Calculated properties

CdMgTe7Zn5 [Cm, No. 8] was studied in HSE06, where its ΔEf equals -0.67 eV per atom.
Within PBEsol, VWRhPt [Pmmm] (+3% shear strain between [100] and [001]) is found to have a minimum optical phonon frequency ω_min at the Γ point (imaginary modes negative) of 109.2 1/cm.
Within r²SCAN, CuO8S2Zn [P21/c, No. 14] is found to have a C44 of 44.6 GPa, a C55 of 37.5 GPa, a C66 of 46.0 GPa, a C15 of -17.0 GPa, a C25 of -4.9 GPa and a C35 of -17.9 GPa.
Within r²SCAN, HfInRh2 [P4/mmm, No. 123] is found to have a mean Bader atomic volume of rhodium of 19.4 Å³, a mean Bader atomic volume of hafnium of 12.6 Å³ and a mean Bader atomic volume of indium of 16.0 Å³.
Within r2SCAN+rVV10, GaTe4V2 [C2/m, No. 12] is found to have an abs(m_spin) on V (SOC) of 2.07 Bohr magnetons.
Within PET-OMat-S+D3(BJ) (machine-learned potential), Ag2BaS2Se2Sn [C2, No. 5] (+2% biaxial strain in the (001) plane) is found to have a minimum optical phonon frequency ω_min at the Γ point (imaginary modes negative) of 40.72 1/cm.
Within r2SCAN with HSE06 band edges, interstitial Mo in Dy2O3 [Ia-3] (remark: further charges may be stable; 4f levels left out) is found to have a (+5/+6) CTL above the VBM of 0.53 eV, a (+5/+6) CTL below the CBM of 4.96 eV, a (+4/+5) CTL above the VBM of 1.09 eV, a (+4/+5) CTL below the CBM of 4.39 eV, a (+3/+4) CTL above the VBM of 1.34 eV and a (+3/+4) CTL below the CBM of 4.14 eV.
Within HSE06+SOC, GaAs1−xPx (x = 0.125)/In0.3125Al0.6875As0.3125P0.6875 on GaAs(001) is found to have a band offset VBM(GaAs0.875P0.125) − VBM(In0.3125Al0.6875As0.3125P0.6875) of 0.651 eV, a calculated Eg(GaAs0.875P0.125) of 1.401 eV and a calculated Eg(In0.3125Al0.6875As0.3125P0.6875) of 2.042 eV.